DFT results

Formula, Symmetry, Method, Calculated min. direct gap [eV], Calculated band gap including spin-orbit coupling [eV]
Cl6MgMnSn, P-31c, HSE06, 4.15, 3.94